intermetallic Ta2AuAl (I4/mmm); r2SCAN; unit-cell volume (Z = 2): 134.2 Å³; volume per atom: 16.77 Å³
MnAlSi2 (C2/m); r2SCAN; unit-cell volume: 1029 Å³; number of formula units Z: 16; volume per atom: 16.08 Å³